DFT results

Crystal & Space group & Method & Result \\
\hline
Ca2B2O5 & P21/c & r²SCAN & electron Fröhlich coupling constant 2.49; polaron binding energy for electrons 170 meV; m*_pol (electron) 0.88 m0; ⟨ħω_LO⟩ 66 meV \\
GaSbS3 & Pnma & r2SCAN+rVV10 and r2SCAN & electron Fröhlich coupling constant 1.80; polaron binding energy for electrons 43 meV; m*_pol (electron) 0.94 m0; Fröhlich α (holes) 2.78; Eb (hole polaron) 64 meV; ⟨ħω_LO⟩ 24 meV \\
Sr3AsN & Imma & r2SCAN+rVV10 and r2SCAN & electron Fröhlich coupling constant 1.32; polaron binding energy for electrons 44 meV; m*_pol (electron) 0.45 m0; Fröhlich α (holes) 1.77; Eb (hole polaron) 60 meV; h⁺ polaron eff. mass 0.87 m0 \\
pyrochlore Lu2O7Sn2 & - & r²SCAN & electron Fröhlich coupling constant 1.85; polaron binding energy for electrons 107 meV; m*_pol (electron) 0.47 m0; Fröhlich α (holes) 4.14; Eb (hole polaron) 247 meV; h⁺ polaron eff. mass 5.6 m0 \\